Simulation summary

| crystal | space group | functional | remark | lattice thermal conductivity κL along c at 300 K [W/mK] |
|---|---|---|---|---|
| GeSi5 | P3m1 | r²SCAN | doubtful: two programs disagree under PBEsol | 54.07 |
| CdIn2GeO6 | R-3 | r²SCAN | doubtful | 6.124 |
| BeCd5Se2Te4 | P3m1 | r²SCAN | doubtful | 2.724 |
| HgGaAsS | R3m | GGA-PBEsol | doubtful | 2.618 |